DFT results

* Ti3Pt4As4 (space group I-42m): r2SCAN meta-GGA volume of the conventional unit cell 415.8 Å³, number of formula units Z 2
* Na2MgZnAs2 (space group P-4m2): MS2 volume of the conventional unit cell 125.5 Å³, number of formula units Z 1
* Cs3LiS2 (space group P21/m): r2SCAN meta-GGA volume of the conventional unit cell 423.5 Å³, number of atoms in the cell 12
* Zn2Ga2S5 (space group P-3m1): vdW-DF-C09 volume of the conventional unit cell (9 atoms) 156.3 Å³
* In2Ga2Al3Sb7 (space group I-4m2): r2SCAN meta-GGA volume of the conventional unit cell (Z = 2) 864.6 Å³
* Na2KAlF6 (space group Fm-3m): DFT (PBEsol) volume of the conventional unit cell 602.2 Å³, number of atoms in the cell 40
* HfTiN2BrCl (space group Pm): SevenNet-0+D3(BJ) (machine-learned potential) volume of the conventional unit cell 222.8 Å³, number of atoms in the cell 12
* Sc3ZrO5N (space group I212121): r2SCAN+rVV10 volume of the conventional unit cell 971.2 Å³, number of atoms in the cell 80
* Zr3Ti3In2C2 (space group Pmmm): SevenNet-l3i5 (machine-learned potential) volume of the conventional unit cell (10 atoms) 171.3 Å³, volume per atom 17.13 Å³
* BaAc2Te2Se (space group Immm): r2SCAN+rVV10 volume of the conventional unit cell (12 atoms) 437.5 Å³
* Rb2Hg3Pb2S8 (space group P-1): DFT (PBEsol) volume of the conventional unit cell 424.3 Å³, number of formula units Z 1
* Ni8AlGe3 (space group Pm): r2SCAN meta-GGA volume of the conventional unit cell (12 atoms) 137.0 Å³
* TaMoW2 (space group Fm-3m): LAK volume of the conventional unit cell (16 atoms) 270.9 Å³
* ScGaN2 (space group P3m1): r2SCAN meta-GGA volume of the conventional unit cell (4 atoms) 51.88 Å³
* Te3SeO8 (space group P21): r2SCAN+rVV10 volume of the conventional unit cell 342.5 Å³, number of formula units Z 2, volume per atom 14.27 Å³
* Cu2Ga2O5 (space group P-1): r2SCAN meta-GGA volume of the conventional unit cell 95.94 Å³, number of formula units Z 1
* K2NaNb3O9 (space group P3m1): DFT (PBE) volume of the conventional unit cell 197.2 Å³, number of formula units Z 1
* 2H-CuAlO2 (space group P63/mmc): PBEsol+D3(BJ) volume of the conventional unit cell (Z = 2) 78.63 Å³
* La4Zr3O12 (space group P1): r2SCAN meta-GGA volume of the conventional unit cell 279.1 Å³, number of atoms in the cell 19
* CuO (space group P63mc): DFT-LDA volume of the conventional unit cell 42.54 Å³, number of formula units Z 2, volume per atom 10.63 Å³
* Ru6AgCu (space group C2/m): DFT (PBEsol) volume of the conventional unit cell (Z = 2) 216.3 Å³
* SnS (space group Ama2): HSE06+D3 volume of the conventional unit cell (8 atoms) 181.5 Å³
* EuNi3Ga2 (space group P6/mmm): PBE+U volume of the conventional unit cell (Z = 3) 284.4 Å³, volume per atom 15.80 Å³
* SrMg2Cu2 (space group C2/m): r2SCAN meta-GGA volume of the conventional unit cell 229.9 Å³, number of formula units Z 2